First-principles data

r2SCAN+rVV10 gives AgLa5Se8 (I-4) a mean atomic volume of 26.2 A^3/atom.